DFT results

Crystal; Symmetry; Functional; Remark; Total magnetic moment [μB per formula unit]
TcPtB; P3̄m1; PBEsol; -; 0.00
TaCo8; I4/mmm; PBEsol; -; 9.75
Li₁₉Nb₃Rh₂Te₅; P4mm; r2SCAN; -; 0.00
BaMn₂P₂; I4/mmm; r2SCAN; other calculations of this phase find no net moment; 3.36
BiMnRhSe₄; P2₁/m; r2SCAN+rVV10; -; 0.00
Hf₂Zr₂Pb₃B₃; P3m1; r2SCAN; the magnetic order is undecided; 0.55
Tl₄SrSe₃; I4/mcm; r2SCAN+rVV10; -; 0.00
UCu₂Ge₂; I4/mmm; r2SCAN; -; 0.00